DFT results

The 237Np Mössbauer spectrum of LiNpF6 [C2/m] was studied in r2SCAN, where its Np Mössbauer isomer shift with respect to NpAl2 equals -39 mm/s.
Np-237 Moessbauer spectrometry of Cu2NpRuO8 [Cmmm, No. 65] was studied in r2SCAN, where its Np Mössbauer isomer shift with respect to NpAl2 equals -57 mm/s.
Within r2SCAN, Np-237 Moessbauer spectrometry of CeNpS3 [Pnma, No. 62] is found to have a Np Mössbauer isomer shift with respect to NpAl2 of 23 mm/s.
Np-237 Moessbauer spectrometry of NpI5 [P-1, No. 2] was studied in r²SCAN+rVV10, where its Np Mössbauer isomer shift with respect to NpAl2 equals 2 mm/s.
Np-237 Moessbauer spectrometry of NaSr2NpO6 [P21/c, No. 14] was studied in r2SCAN, where its Np Mössbauer isomer shift with respect to NpAl2 equals -85 mm/s, its neptunium nuclear quadrupole coupling e²Qq equals -18.13 mm/s, its EFG V_zz (Np) equals -9.27 ×10²¹ V/m² and its Np-site field-gradient asymmetry parameter equals 0.64.
Within r²SCAN+rVV10, Np-237 Moessbauer spectrometry of Cs2Np2ZrSe6 [C2/m, No. 12] is found to have a Np Mössbauer isomer shift with respect to NpAl2 of 20 mm/s.
Within r²SCAN+rVV10, Np-237 Moessbauer spectrometry of K2NpSe3 [C2/m, No. 12] is found to have a Np Mössbauer isomer shift with respect to NpAl2 of 0.00 mm/s.
The 237Np Mössbauer spectrum of Tl8NpSe6 [R-3] was studied in r²SCAN+rVV10, where its Np Mössbauer isomer shift with respect to NpAl2 equals 0.00 mm/s.